Computed values

r²SCAN gives Li$_{2}$U$_{3}$V$_{2}$O$_{15}$ [#141] a volume of the conventional unit cell of 1337 Å³ and a number of formula units Z of 4.
PBE+D3(BJ) predicts that Bi$_{2}$InSbTe$_{6}$ [#8] has a volume of the conventional unit cell of 648.3 Å³ and a number of atoms in the cell of 20.
r²SCAN gives NaIn$_{2}$Bi [#225] a volume of the conventional unit cell (16 atoms) of 465.6 Å³ and a volume per atom of 29.10 Å³.
HSE predicts that TiZn$_{2}$ [#164] has a volume of the conventional unit cell (Z = 2) of 90.07 Å³.
PBE+U gives NiRuBa3O7 [I4mm] a volume of the conventional unit cell of 357.1 Å³, a number of formula units Z of 2 and a volume per atom of 14.88 Å³.
HSE gives CrB [#63] a volume of the conventional unit cell (Z = 4) of 64.38 Å³ and a volume per atom of 8.047 Å³.
r²SCAN predicts that In$_{5}$P$_{2}$N$_{2}$Sb [#5] has a volume of the conventional unit cell (Z = 2) of 449.2 Å³.
r2SCAN+rVV10 predicts that Cs$_{2}$RbBi$_{2}$Ta$_{3}$O$_{12}$ [#12] has a volume of the conventional unit cell of 770.0 Å³ and a number of formula units Z of 2.